As2PbSe4 in R-3m was studied in r²SCAN+rVV10, where its NN As–Se separation equals 2.64 Å and its NN Pb–Se separation equals 3.01 Å.